Calculated properties

With r2SCAN, we obtain for Sr3Pd4Sn2 (C2/m) a states at the Fermi level of 0.54 per eV per atom.
Calculations on p-type carriers in Ti2Bi2O7 (Fd-3m, No. 227) with HSE06+SOC yield a Seebeck coefficient at 300 K (doping 1e+18 per cm³) of 824 μV/K, a Seebeck coefficient at 300 K (doping 1e+19 per cm³) of 626 μV/K, a Seebeck coefficient at 300 K (doping 1e+20 per cm³) of 427 μV/K and a Seebeck coefficient at 300 K (doping 1e+21 per cm³) of 230 μV/K.
Calculations on GaInCr8 (P4/m, No. 83) (+3% shear strain between [110] and [001]) with PBEsol yield a mean distance to the nearest neighbour of 2.417 Å, a shortest distance from In to its first shell of neighbours of 2.648 Å and a longest distance from In to its first shell of neighbours of 2.931 Å.
Calculations on AlInSc2N4 (R-3m, No. 166) with r2SCAN+rVV10 (remark: doubtful: it includes the strain energy of another functional's geometry) yield a formation energy of -1.4 eV per atom.
Calculations on C6H12O6 (P-1) with HSE06 yield a computed band gap of 7.1 eV.
Calculations on Ag2Pd3Mg2 (R-3m, No. 166) with r2SCAN yield a reflectance (450 nm) of 53 %, a reflectance (550 nm) of 58 %, a reflectance (633 nm) of 64 % and a reflectance (650 nm) of 65 %.
With r2SCAN+rVV10, we obtain for amorphous Si71Ba29 oxynitride with 45% N (remark: a learned potential made the glass) a density of 3.769 g/cm³, a Young's modulus of 90.693 GPa, a mean coordination of the cations of 5.056, a mean bond length of 2.215 Å and a formation energy of -2.207 eV/atom.
Calculations on SrS3 (Aea2, No. 41) with PBEsol+D3 (remark: without LO-TO splitting) yield a highest zone-center phonon frequency of 468 cm⁻¹.
With r2SCAN, we obtain for AlZn2Fe5 (I4/mmm, No. 139) an elastic constant (C11) of 176 GPa, an elastic constant (C12) of 175 GPa, an elastic constant (C13) of 112 GPa, an elastic constant (C33) of 215 GPa, an elastic constant (C44) of 85.8 GPa and an elastic constant (C66) of 162 GPa.
With r2SCAN+U, we obtain for VYO3 (P6_3cm, No. 185) a Curie Weiss temperature of -32 K.
Calculations on Ta2Mn3Ru (P63/mmc) with r2SCAN yield a bulk modulus of 177 GPa.
Calculations on Cr4SiS8 (F-43m) with HSE06 yield a computed least direct gap of 1.79 eV.
With r2SCAN, we obtain for SrAuTeO6 (C2) an electron mass (at 3° from a) of 6.5 m_e and an electron mass (along b) of 9.7 m_e.
Calculations on ErNaSe2 (R-3m, No. 166) (at 600 K) with r2SCAN yield a lattice thermal conductivity of 1.6 W/(m K), an isotopically pure lattice thermal conductivity of 1.6 W/(m K), a lattice thermal conductivity in 100 nm grains of 1.4 W/(m K), a lattice thermal diffusivity of 0.97 mm²/s, an isochoric heat capacity of 1.64 MJ/(m³ K) and a heat capacity weighted anharmonic linewidth percent of frequency of 5.0.
Calculations on a nitrogen atom occupying an arsenic lattice site paired with a tellurium atom occupying an arsenic lattice site in zinc-blende GaAs (F-43m, No. 216) with HSE06 (remark: shallow levels aren't counted) yield an only stable charge of 1 e.
Calculations on the BaF2(110) (fluorite type)/Cu3Au(111) interface with r2SCAN+rVV10 with HSE06 band edges yield an electron barrier of 3.54 eV.
Calculations on Y2ZnIn3 (Fmmm) with r2SCAN yield an interband ε2 (3 eV) of 16 and an interband ε2 (5 eV) of 6.8.
With r2SCAN+rVV10, we obtain for a film of NiAs(10-10) (P6_3/mmc) on CuRhO2(01-12) (R-3m) a shortest distance across of 1.85 Å and an interface dipole of 0.25 eV.
With r2SCAN, we obtain for Ti4GaC3Bi (R3m, No. 160) a density of 6.79 g/cm³, a cohesive energy of 5.91 eV/atom and a states at Fermi level of 0.255 per eV per atom.
Calculations on SnNbZr (I4/mmm, No. 139) (+1% biaxial strain in the (110) plane) with PBEsol yield a lowest optical phonon at the zone centre (negative if imaginary) of 83.67 cm⁻¹.
Calculations on CePbLiSe3 (P2_1/m, No. 11) with r2SCAN+rVV10 yield a field gradient Vzz (Li) of 0.048 ×10²¹ V/m², a field gradient's asymmetry (Li) of 0.69, a quadrupole coupling size (Li) of 0.046 MHz, a highest NQR line (Li) of 0.025 MHz, a field gradient Vzz (Pb) of -11.6 ×10²¹ V/m² and a field gradient's asymmetry (Pb) of 0.03.
Calculations on Hg(AsF6)Cl (C2) with r2SCAN yield a hole mass (along c) of 2.0 m_e.
With r2SCAN, we obtain for Ca2MgAsP (Cmc21) a mean Bader basin volume (Ca) of 14.8 Å³, a mean Bader basin volume (Mg) of 6.6 Å³, a mean Bader basin volume (As) of 46.0 Å³ and a mean Bader basin volume (P) of 39.3 Å³.
Calculations on MnFe2(PO4)2·2H2O (P-1) with r2SCAN+U yield a Curie Weiss temperature of -1.5 K.
With PBEsol+DMFT at 600 K with a fixed double counting, paramagnetic, we obtain for AlNi9Lu2 (Cmmm, No. 65) a paramagnet's gap by DMFT of 0.0 eV, a mass enhancement by DMFT of 1.50, an electronic heat capacity coefficient γ by DMFT, per formula unit of 38.6 mJ/(mol K²), a largest instantaneous local moment along one axis by DMFT of 1.04 μB and a paramagnet's largest lasting local moment along one axis by DMFT of 0.15 μB.
With HSE06, we obtain for a carbon interstitial defect in non-crystalline La2Si2O7 (mean over sites) (remark: this method failed its lab check; a learned potential made the glass; often metastable) a transition level above valence band (+1/0) of 3.45 eV and a transition level below conduction band (+1/0) of 2.39 eV.
Calculations on a zinc atom occupying a gallium lattice site paired with a vacant indium site in CuAu-type GaInAs2 (an ordered alloy) with HSE06 (remark: Zn_Ga–v_In(0) can rearrange into a lower defect; the host may rearrange around Zn_Ga–v_In(0); the host may rearrange around Zn_Ga–v_In(-2); at or just beyond a band edge in HSE06) yield a transition level above valence band (0/-2) of 0.63 eV and a transition level below conduction band (0/-2) of 0.00 eV.
With r2SCAN, we obtain for a (010)-oriented IrP2 surface (P2_1/c, No. 14) (top layer P, then Ir) an outer atoms move out from slab middle (P) of 0.01 Å.
With r2SCAN+rVV10 with HSE06 band edges, we obtain for the NaTaO3(120) (orthorhombic perovskite type)/Pt(111) interface an electron barrier of 1.18 eV.
With r2SCAN, we obtain for a (0001)-oriented InAuYb surface (P-62m, No. 189) (top layer Yb3Au, then Au2In3) a work function of 3.1 eV.
Calculations on FrKTe5 (Cm) with r2SCAN+rVV10 yield an energy above hull of 19 meV/atom, a density of 5.30 g/cm³ and a formation energy with spin-orbit coupling of -0.613 eV/atom.
Calculations on Ni2Hf2P3 (C2/m, No. 12) with r2SCAN yield a plasma frequency of 2.58 eV, a rms Fermi velocity of 3.16 ×10⁵ m/s, a resistivity times mean free path of 25.9 ×10⁻¹⁶ Ω m², a lowest plasma frequency of 2.51 eV, a highest plasma frequency of 2.62 eV and a resistivity times mean free path along best axis of 24.0 ×10⁻¹⁶ Ω m².